* AgCu2SbS4 (I-42m): r²SCAN with spin–orbit coupling (remark: The undoped crystal's own electrons and holes change the coefficient by 10 μV/K or more up to 10¹⁹ per cm³ at 300 K, up to 10²⁰ at 600 K and up to 10²⁰ at 900 K, and the second set's often at heavier doping and lower temperature too. Those values, of which some even have their sign reversed, hang on the gap, and on giving electrons and holes the same relaxation time. r2SCAN usually makes a gap too narrow. HSE06 gives these bands a gap of 0.72 eV) Seebeck tensor component Saa at 300 K without doping -45 uV/K, Seebeck tensor component Saa at 600 K without doping -31 uV/K, Seebeck tensor component Saa at 900 K without doping -5 uV/K, undoped c-axis Seebeck coefficient at 300 K -66 uV/K, undoped c-axis Seebeck coefficient at 600 K -52 uV/K, undoped c-axis Seebeck coefficient at 900 K -8 uV/K
* BaYCuTe3 (barium yttrium copper telluride) (Cmcm): r²SCAN with spin–orbit coupling (remark: The undoped crystal's own electrons and holes change the coefficient by 10 μV/K or more up to 10¹⁸ per cm³ at 600 K and up to 10¹⁹ at 900 K, and the second set's often at heavier doping and lower temperature too. Those values hang on the gap, and on giving electrons and holes the same relaxation time. r2SCAN usually makes a gap too narrow. HSE06 gives these bands a gap of 0.90 eV) undoped c-axis Seebeck coefficient at 300 K 354 uV/K, undoped c-axis Seebeck coefficient at 600 K 190 uV/K, undoped c-axis Seebeck coefficient at 900 K 142 uV/K
* Hg2BeTe3 (mercury beryllium telluride) (Cmc21): r²SCAN with spin–orbit coupling (remark: The undoped crystal's own electrons and holes change the coefficient by 10 μV/K or more up to 10¹⁸ per cm³ at 900 K, and the second set's often at heavier doping and lower temperature too. Those values hang on the gap, and on giving electrons and holes the same relaxation time. r2SCAN usually makes a gap too narrow. HSE06 gives these bands a gap of 0.93 eV) Seebeck tensor component Saa at 300 K without doping -420 uV/K, Seebeck tensor component Saa at 600 K without doping -292 uV/K, Seebeck tensor component Saa at 900 K without doping -233 uV/K, undoped thermopower at 300 K with ∇T along b -643 uV/K, undoped thermopower at 600 K with ∇T along b -369 uV/K, undoped thermopower at 900 K with ∇T along b -278 uV/K
* ZrTe5 (Cm): HSE06 with spin–orbit coupling S (undoped, third-best conducting axis, 300 K) -200 uV/K, S (undoped, third-best conducting axis, 600 K) -79 uV/K, S (undoped, third-best conducting axis, 900 K) -38 uV/K
* Bi2OS2 (P4/nmm): HSE06 with spin–orbit coupling Seebeck tensor component Saa at 300 K without doping -146 uV/K, Seebeck tensor component Saa at 600 K without doping -74 uV/K, Seebeck tensor component Saa at 900 K without doping -56 uV/K
* Fe2P-type Pt2Ge: HSE06 with spin–orbit coupling Seebeck tensor component Saa at 300 K without doping 1 uV/K, Seebeck tensor component Saa at 600 K without doping 3 uV/K, Seebeck tensor component Saa at 900 K without doping 4 uV/K, undoped c-axis Seebeck coefficient at 300 K 3 uV/K, undoped c-axis Seebeck coefficient at 600 K 7 uV/K, undoped c-axis Seebeck coefficient at 900 K 12 uV/K
* Sb2AsSe2 (C2/m): r²SCAN with spin–orbit coupling (remark: The undoped crystal's own electrons and holes change the coefficient by 10 μV/K or more up to 10¹⁹ per cm³ at 300 K, up to 10¹⁹ at 600 K and up to 10²⁰ at 900 K, and the second set's often at heavier doping and lower temperature too. Those values, of which some even have their sign reversed, hang on the gap, and on giving electrons and holes the same relaxation time. r2SCAN usually makes a gap too narrow. HSE06 gives these bands a gap of 0.29 eV) intrinsic S(300 K) along the σ_max axis -265 uV/K, intrinsic S(600 K) along the σ_max axis -214 uV/K, intrinsic S(900 K) along the σ_max axis -206 uV/K, Seebeck coefficient S of the undoped material at 300 K along the axis of second-highest conductivity 210 uV/K, Seebeck coefficient S of the undoped material at 600 K along the axis of second-highest conductivity 171 uV/K, Seebeck coefficient S of the undoped material at 900 K along the axis of second-highest conductivity 170 uV/K